LaPdInGa₂ (I-4m2)
functional: DFT-r2SCAN
unit cell volume: 210.3 Å³
number of formula units Z: 2
volume per atom: 21.03 Å³

AlGaN2 (R-3m)
functional: DFT (LDA)
unit cell volume (hexagonal axes): 103.9 Å³
number of formula units Z: 3

CaNi₄O₈ (R-3m)
functional: r2SCAN+U
unit cell volume (hexagonal axes): 464.9 Å³
number of atoms in the cell: 39
volume per atom: 11.92 Å³

InGaPSb (Pmm2)
functional: MACE-MPA-0 (machine-learned potential)
unit cell volume: 112.0 Å³
number of atoms in the cell: 4

Cr₃NiP₄ (Pm)
functional: DFT-r2SCAN
unit cell volume (Z = 1): 101.4 Å³

MoSeTe (R3m)
functional: MACE-MPA-0+D3(BJ) (machine-learned potential)
unit cell volume (hexagonal axes, Z = 3): 199.0 Å³

CaPdH₆ (R-3m)
functional: DFT-HSE06
unit cell volume (hexagonal axes): 221.9 Å³
number of formula units Z: 3

CoO2H (Pbcn)
functional: r2SCAN+rVV10
unit cell volume (16 atoms): 107.5 Å³

In₃GaAs₃Bi (R3m)
functional: DFT-r2SCAN
unit cell volume (hexagonal axes, 24 atoms): 703.9 Å³
volume per atom: 29.33 Å³

NdFe4B4 (P42/n)
functional: DFT-r2SCAN
unit cell volume: 195.5 Å³
number of atoms in the cell: 18

Sc₂HfNbO (P4/mmm)
functional: CHGNet 0.3.0 (machine-learned potential)
unit cell volume (5 atoms): 89.32 Å³

Hf₃N₂O₃ (Cmcm)
functional: DFT-PBEsol
unit cell volume: 442.1 Å³
number of formula units Z: 4